When Al4CuRu (C2/m) (-3% uniaxial strain along [100]) is calculated with PBEsol+DMFT, the Sommerfeld coefficient γ is 2.964 mJ/(mol K²).

We ran r2SCAN on In3Cu2Zr3 (P-62m) and found that its hull distance is 31 meV/atom, its crystal binding energy relative to isolated atoms is 4.34 eV per atom, its density of states at the Fermi level is 0.73 per eV per atom, its Sommerfeld parameter γ from the bare DOS at EF is 13.76 mJ/(mol K²) and its calculated density is 7.90 g/cm^3.